DFT results

r2SCAN run on TiAgAl2 (space group P4/mmm) finished: elastic constant C13 = 101.0 GPa, elastic constant C33 = 137.3 GPa, elastic constant C44 = 82.55 GPa, Poisson's ratio (Hill average) = 0.296, longitudinal speed of sound in a polycrystal = 5.930 km/s, transverse speed of sound in a polycrystal = 3.192 km/s
PBEsol run on K2Ta2SeS3 (space group P3m1) finished: elastic constant C13 = 36.09 GPa, elastic constant C33 = 157.7 GPa, elastic constant C44 = 44.87 GPa, Poisson's ratio (Hill average) = 0.233, longitudinal speed of sound in a polycrystal = 4.756 km/s, transverse speed of sound in a polycrystal = 2.807 km/s
PBEsol run on rhombohedral Cd1 Pb3 S2 Se2 (space group R-3m) finished: elastic constant C13 = 48.48 GPa, elastic constant C33 = 87.01 GPa, elastic constant C44 = 33.87 GPa, Poisson's ratio (Hill average) = 0.327, longitudinal speed of sound in a polycrystal = 3.460 km/s, transverse speed of sound in a polycrystal = 1.756 km/s
rVV10 run on tetragonal Be1 Mg1 P4 Sn2 (space group I-42m) finished: elastic constant C13 = 48.51 GPa, elastic constant C33 = 87.19 GPa, elastic constant C44 = 47.71 GPa, Poisson's ratio (Hill average) = 0.262, longitudinal speed of sound in a polycrystal = 5.612 km/s, transverse speed of sound in a polycrystal = 3.189 km/s
r2SCAN run on rhombohedral Al2 Ga2 P3 Sb1 (space group R3m) finished: elastic constant C13 = 36.73 GPa, elastic constant C33 = 161.9 GPa, elastic constant C44 = 40.47 GPa, Poisson's ratio (Hill average) = 0.245, Vickers hardness (empirical estimate) = 7.052 GPa, longitudinal speed of sound in a polycrystal = 6.054 km/s
PBEsol run on tetragonal Cu1 Ga2 V1 (space group P4/mmm) finished: elastic constant C13 = 109.3 GPa, elastic constant C33 = 236.9 GPa, elastic constant C44 = 88.38 GPa, Drude plasma energy (mean over directions) = 4.146 eV, Drude plasma energy (in the basal plane) = 4.044 eV, Drude plasma energy (along c) = 4.342 eV
PBEsol run on rhombohedral Ag3 Cs3 Sb2 (space group R-3m) finished: elastic constant C13 = 12.65 GPa, elastic constant C33 = 34.49 GPa, elastic constant C44 = 8.20 GPa, Poisson's ratio (Hill average) = 0.329, longitudinal speed of sound in a polycrystal = 2.202 km/s, transverse speed of sound in a polycrystal = 1.111 km/s
PBEsol run on tetragonal Ni1 Ta1 (space group P4/mmm) finished: elastic constant C13 = 185.8 GPa, elastic constant C33 = 315.9 GPa, elastic constant C44 = 115.4 GPa, Drude plasma energy (mean over directions) = 6.726 eV, Drude plasma energy (in the basal plane) = 6.844 eV, Drude plasma energy (along c) = 6.482 eV
HSE06 run on tetragonal Cu1 Hf1 Zr2 (space group P4/mmm) finished: elastic constant C13 = 78.73 GPa, elastic constant C33 = 156.1 GPa, elastic constant C44 = 64.89 GPa, Poisson's ratio (Hill average) = 0.279, longitudinal speed of sound in a polycrystal = 4.537 km/s, transverse speed of sound in a polycrystal = 2.514 km/s